When Pd9GaSn2 (space group I4mm) is calculated with DFT-r2SCAN, the energy above hull (E_hull) is 25 meV/atom, the crystal binding energy relative to isolated atoms is 4.33 eV/atom, the N(E_F) is 0.38 per eV per atom, the γ_band is 10.7 mJ/(mol K²), the theoretical density is 11.24 g/cm^3 and the E_form (SOC) is -0.473 eV/atom.
We ran DFT-r2SCAN on Ca5In2 (space group Ibam) and found that its energy above hull (E_hull) is 12 meV/atom, its crystal binding energy relative to isolated atoms is 2.59 eV/atom, its N(E_F) is 0.28 per eV per atom, its γ_band is 4.55 mJ/(mol K²) and its theoretical density is 3.07 g/cm^3.